{"formula": "NiSi64", "sg": "R-3m", "xc": "r2SCAN", "electron effective mass [m0]": 0.39}
{"formula": "RuAuF6", "sg": "P-31c", "xc": "r2SCAN", "remark": "doubtful: the gap is so narrow that the bands may be inverted", "electron effective mass [m0]": 1.24}
{"formula": "rhodium vanadate", "sg": "I41md, No. 109", "xc": "r2SCAN", "electron effective mass [m0]": 1.80}
{"formula": "Zn5OTe4", "sg": "I-4, No. 82", "xc": "PBEsol", "electron effective mass [m0]": 0.07}
{"formula": "ordered Hf0.5Zr0.5S1.75Se0.25", "sg": "P3m1, No. 156", "xc": "r2SCAN", "electron effective mass [m0]": 0.68}
{"formula": "tetragonal scheelite BiVO4", "sg": "I41/a", "case": "+1.6% biaxial strain in the (001) plane, other dimensions held", "xc": "r2SCAN", "electron effective mass [m0]": 1.18}
{"formula": "BaTa6O16", "sg": "Amm2, No. 38", "xc": "r2SCAN", "electron effective mass [m0]": 0.74}
{"formula": "LaPtSbO6", "sg": "P312", "xc": "SCAN", "remark": "doubtful", "electron effective mass [m0]": 2.90}
{"formula": "NpTa2N5", "sg": "Cmcm", "xc": "r2SCAN", "electron effective mass [m0]": 3.60}
{"formula": "Ag2Cu2TiS4", "sg": "I-42m, No. 121", "xc": "r2SCAN", "electron effective mass [m0]": 1.19}
{"formula": "NaBiMoO4(SO4)", "sg": "I-4, No. 82", "xc": "r2SCAN", "electron effective mass [m0]": 1.80}
{"formula": "MnSbF4", "sg": "I41/amd, No. 141", "xc": "r2SCAN+U", "electron effective mass [m0]": 1.10}